Simulation summary

With r²SCAN+rVV10, we obtain for orthorhombic SiP2 in Pnma (at 600 K) a 100 × F_cubic/F_harmonic at classical thermal displacements of 19, a % of heat-carrying phonon scattering from 4ph processes of 13 and a coherence contribution to lattice thermal conductivity in percent of 1.
With HSE06 with spin–orbit coupling, we obtain for holes in β-BaZn2As2 in I4/mmm a maximum S²σ/τ at 300 K for abs(S) ≥ 100 μV/K of 2.8 ×10¹⁰ W/(m K² s) and a maximum S²σ/τ at 600 K for abs(S) ≥ 100 μV/K of 9.2 ×10¹⁰ W/(m K² s).
With DFT-PBEsol, we obtain for MnV2S2Se2 in C2/m (spins parallel) a lattice constant a of 12.37 Å, a b-axis lattice constant of 3.183 Å, a unit-cell parameter c of 5.906 Å, a D_calc of 5.957 g/cc and a mean nearest-neighbour distance of 2.380 Å.
With DFT-r2SCAN, we obtain for LiBaGe2 in Pnma a high-energy cut-off of the phonon spectrum of 40 meV.
With DFT-r2SCAN, we obtain for the (021) surface of cementite (triiron carbide) a surface formation energy of 2.22 J/m2.
Calculations on Pd2GeSi in P21/m with DFT-r2SCAN yield a DOS at E_F of 0.25 per eV per atom.
Calculations on famatinite-type Cu3AsSe4 (+1.5% equibiaxial strain in (110)) with v2-sregTM yield a DOS within ~0.2 eV of E_F of 0.307 states/eV per atom.
With r²SCAN+rVV10, we obtain for the lithium cobalt arsenate (010) surface in Pnma a surface ionization potential (semilocal DFT) of 5.24 eV and a semilocal electron affinity χ = E_vac − E_C of 3.58 eV.
With r²SCAN+rVV10, we obtain for BaPtBiSb in Cmcm an imaginary dielectric function ε_2 (interband only) at 0.5 eV of 41, an imaginary dielectric function ε_2 (interband only) at 0.75 eV of 32, an imaginary dielectric function ε_2 (interband only) at 1 eV of 21, an imaginary dielectric function ε_2 (interband only) at 1.25 eV of 17, an imaginary dielectric function ε_2 (interband only) at 1.5 eV of 16 and an imaginary dielectric function ε_2 (interband only) at 2 eV of 17.
Calculations on CoFeAlO4 in P41 with DFT-HSE06 yield a computed electronic band gap of 2.53 eV.
With r²SCAN+U, we obtain for Rb2MnV2O7 in P42/mnm a volume per atom of 18.2 Å³ per atom.
With the study of a defect in HSE06 (with r²SCAN's lattice and size correction), we obtain for a Cr dopant on a Zr site (Cr_Zr) in ordered Hf0.75Zr0.25O2 in P-1 a donor ionisation energy E_C − E_D calculated with HSE06 of 4.76 eV, an acceptor transition level of the defect above the valence band maximum (HSE06) of 1.47 eV and a depth of the deepest CTL from the closest band edge (HSE06 hybrid functional) of 1.47 eV.
Calculations on K2Tl3InBr6 in C2/m with r²SCAN+rVV10 yield a m*_h,∥c of 0.38 m_0 and a hole effective mass along the b axis of 0.40 m_0.
With revPBE, we obtain for strontium yttrium tantalate in P21/c a static ε_r of 34.9. When Sr(Y0.5Ta0.5)O3 (alloy, perovskite) is measured, the static permittivity is 28 (ceramic, microwave frequency).
Calculations on alpha-gallium sesquioxide with DFT-PBEsol yield a computed min. direct gap of 2.96 eV. When it is measured, the smallest direct gap is 5.3 eV (α (corundum)).
Calculations on HfO2–Y2O3–MgO glass (84.7 mol% HfO2, 5.8 mol% Y2O3, 9.5 mol% MgO) with r²SCAN+rVV10 (remark: a learned potential made the glass) yield a Cahill minimum lattice thermal conductivity at 300 K of 0.88 W m-1 K-1, a Cahill-Pohl lower limit to the thermal conductivity at high T of 0.97 W m-1 K-1, a longitudinal sound velocity of 4.61 km/s and a shear-wave velocity V_S of 2.41 km/s.
Calculations on C8H22I4N2Pb in P21/c with r²SCAN+rVV10 shifted to the HSE06 gap yield an index of refraction for 589 nm light polarized perpendicular to the bc-plane of 1.99, a refractive index along the b axis at 589 nm of 2.05 and an index of refraction along c at a wavelength of 589 nm of 2.07.
With r²SCAN+rVV10 with HSE06 band edges, we obtain for MgCl2 on WSi2N4 (remark: this method failed a lab check: barrier for holes) a valence band step from MgCl2 to WSi2N4 of 3.56 eV.
With DFT-r2SCAN, we obtain for cubic columbium carbide an average linear thermal expansion coefficient at 1000 K of 8.4 ppm/K and an average linear thermal expansion coefficient at 1300 K of 8.5 ppm/K.
With DFT-r2SCAN, we obtain for Li3Cu3MnO8 in R-3m a m*_DOS (electrons) of 4.0 m_0, an effective DOS N_c (T = 300 K) of 2e+20 cm⁻³, an energy separation to the next conduction band of the same spin of 0.12 eV, an effective mass of a hole (m*_h) of 3.4 m_0, a hole DOS mass m_dh of 7.7 m_0 and a hole effective density of states (Nv) at 300 K of 5.4e+20 cm⁻³.
With r²SCAN+rVV10, we obtain for TaP (101)/CdZnTe2 (100) [zincblende (110)], lattice match 2 a shortest film–substrate distance of 2.52 Å and an interface dipole (ID) of 0.343 eV.
With DFT-r2SCAN, we obtain for La4Os6O19 in I23 a DOS at E_F of 0.030 per eV per atom.
Calculations on NaLi3Ru2O6 in C2/m with DFT-r2SCAN yield a DOS at E_F of 0.079 per eV per atom.
Calculations on Y2CoNiSi4 in Amm2 with DFT-r2SCAN yield an absolute value of eQV_zz/h at the nickel nucleus of 2.26 MHz and a highest pure quadrupole resonance frequency of nickel of 1.14 MHz.
Calculations on LiSm2FeO6 in P21/c with DFT-r2SCAN (remark: 4f moments left out) yield a net magnetic moment μ of 0.00 μB/atom.
With r²SCAN+rVV10, we obtain for V3SbO10 in Pc a bulk modulus B of 60 GPa.
With DFT-r2SCAN, we obtain for polarite (Pd2PbBi) a volume per atom of 21.2 Å³ per atom.
With DFT-r2SCAN, we obtain for AgZn2F5 in Cmcm an elastic stiffness C11 of 158 GPa, an elastic stiffness C12 of 66.7 GPa, an elastic stiffness C13 of 81.0 GPa, an elastic stiffness C22 of 72.5 GPa, an elastic stiffness C23 of 49.3 GPa and an elastic stiffness C33 of 126 GPa.
Calculations on LaIrGa in P63/mmc with DFT-r2SCAN yield a Bader partial charge averaged over La sites of 1.56 e, a Bader partial charge averaged over Ir sites of -1.61 e and a Bader partial charge averaged over Ga sites of 0.05 e.
Calculations on C6H7Cl2N in P-1 with r²SCAN with spin–orbit coupling yield a VB spin splitting of 0.00 meV, a valence-band spin-splitting coefficient α of 0.00 eV Å, a magnitude of the conduction-band spin splitting of 0.00 meV and a conduction-band spin-splitting coefficient α of 0.00 eV Å.
Calculations on BaVNiP2 in I-4m2 with DFT-r2SCAN yield a d ln μ/d ln V of the magnetic moment μ of 1.55 and an inverse volume compressibility of 77.2 GPa.
With PBE0, we obtain for La4Cu6MnS10 in P-1 (remark: in its own antiferromagnetic order) a net magnetic moment μ of 0.00 μB/atom.